Simulation summary

Formula, Symmetry, Method, Re ε_r at 633 nm wavelength, Imaginary permittivity ε″ at 633 nm
YCu3Pd4O12, No. 204, r2SCAN+U, 9.9, 10
MgZrAgZn, No. 216, r²SCAN, -2.0, 16
Zr5Ru4Au, No. 123, r²SCAN, 1.9, 20
HfIrSn, No. 189, r²SCAN, 19, 17
YSc2MgPt4, R-3m, r²SCAN, -7.8, 11
Ba4PAt3, No. 65, r2SCAN+rVV10, 2.4, 1.1
LaAgGa, No. 44, r²SCAN, -2.8, 22
PdPtAg2, No. 194, r²SCAN, -8.1, 15
ZrTa14Nb, No. 65, r²SCAN, -5.7, 6.6
MgPt6Zn5, Immm, r²SCAN, -6.0, 15
Ca2Ag3Ga4Sn, No. 115, r²SCAN, -1.8, 16
TiVAl, No. 194, r²SCAN, 13, 30
La2Cu4ZnSn, No. 164, r²SCAN, -4.7, 16
Mg4Rh2Ag3, No. 164, r²SCAN, -10, 11
Y4CPS2, No. 10, r²SCAN, 7.7, 4.4
BaRh6Si4, No. 187, r²SCAN, 3.0, 27
Y3Ga4Al7, No. 12, r²SCAN, -4.6, 32
La6Rh2IrPt, R3, r²SCAN, 1.2, 14
Ca6CuAg5, Cmmm, r²SCAN, -9.9, 9.1
NbIn, No. 139, r²SCAN, 8.6, 26
Ba2Pt6SnP, No. 12, r²SCAN, 0.83, 19
NbCuGeSi, P4/nmm, r²SCAN, 17, 28
HoOs2, P63/mmc, r²SCAN, -1.8, 36
Ca3Y3Pd4, Amm2, r²SCAN, -5.3, 13